DFT results

Within DFT-r2SCAN, tetragonal BaMg$_{9}$Rh$_{2}$ [I4$_{1}$/amd, No. 141] is found to have an electric field gradient V$_{zz}$ at Ba of -1.57 ×10²¹ V/m², a barium electric field gradient (EFG) asymmetry parameter of 0.00, a Ba quadrupolar coupling magnitude of 8.94 MHz, a highest pure quadrupole resonance frequency of barium of 4.47 MHz, an electric field gradient V$_{zz}$ at Rh of -3.52 ×10²¹ V/m² and a rhodium electric field gradient (EFG) asymmetry parameter of 0.51.

Within DFT-r2SCAN, HgZn2NpO6 [P-1] is found to have an electric field gradient V$_{zz}$ at Zn of 5.90 ×10²¹ V/m², a zinc electric field gradient (EFG) asymmetry parameter of 0.64, a Zn quadrupolar coupling magnitude of 17.4 MHz and a highest pure quadrupole resonance frequency of zinc of 4.89 MHz.

Within DFT-r2SCAN, ScTi2Co2 [P4/mbm] is found to have an electric field gradient V$_{zz}$ at Sc of 7.52 ×10²¹ V/m², a scandium electric field gradient (EFG) asymmetry parameter of 0.00, a Sc quadrupolar coupling magnitude of 40.0 MHz, a highest pure quadrupole resonance frequency of scandium of 8.57 MHz, an electric field gradient V$_{zz}$ at Ti of 2.94 ×10²¹ V/m² and a titanium electric field gradient (EFG) asymmetry parameter of 0.63.

Within DFT-r2SCAN, orthorhombic Zr$_{3}$NiPt$_{2}$Zn$_{2}$Al [Amm2, No. 38] is found to have an electric field gradient V$_{zz}$ at Ni of -2.17 ×10²¹ V/m², a nickel electric field gradient (EFG) asymmetry parameter of 0.90, a Ni quadrupolar coupling magnitude of 8.50 MHz, a highest pure quadrupole resonance frequency of nickel of 4.78 MHz, an electric field gradient V$_{zz}$ at Zn of 1.00 ×10²¹ V/m² and a zinc electric field gradient (EFG) asymmetry parameter of 0.78.

monoclinic Cs$_{4}$H$_{2}$IBr [P2/m, No. 10] was studied in r2SCAN+rVV10, where its electric field gradient V$_{zz}$ at I equals 3.74 ×10²¹ V/m², its iodine electric field gradient (EFG) asymmetry parameter equals 0.30, its I quadrupolar coupling magnitude equals 62.2 MHz, its highest pure quadrupole resonance frequency of iodine equals 18.3 MHz, its electric field gradient V$_{zz}$ at Br equals 2.59 ×10²¹ V/m² and its bromine electric field gradient (EFG) asymmetry parameter equals 0.24.

orthorhombic Sc$_{14}$MgZr [Amm2, No. 38] was studied in DFT-r2SCAN, where its electric field gradient V$_{zz}$ at Mg equals -0.56 ×10²¹ V/m², its magnesium electric field gradient (EFG) asymmetry parameter equals 0.41, its Mg quadrupolar coupling magnitude equals 2.71 MHz, its highest pure quadrupole resonance frequency of magnesium equals 0.789 MHz, its electric field gradient V$_{zz}$ at Zr equals -2.37 ×10²¹ V/m² and its zirconium electric field gradient (EFG) asymmetry parameter equals 0.76.

Within r2SCAN+rVV10, monoclinic K$_{2}$Zr$_{3}$Cl$_{9}$ [C2/m, No. 12] is found to have an electric field gradient V$_{zz}$ at K of 1.24 ×10²¹ V/m², a potassium electric field gradient (EFG) asymmetry parameter of 0.76, a K quadrupolar coupling magnitude of 1.80 MHz and a highest pure quadrupole resonance frequency of potassium of 0.983 MHz.

Within r2SCAN+rVV10, orthorhombic Tl$_{2}$PdBr$_{3}$F [Amm2, No. 38] is found to have an electric field gradient V$_{zz}$ at Tl of 2.97 ×10²¹ V/m², a thallium electric field gradient (EFG) asymmetry parameter of 0.77, an electric field gradient V$_{zz}$ at F of 11.1 ×10²¹ V/m² and a fluorine electric field gradient (EFG) asymmetry parameter of 0.18.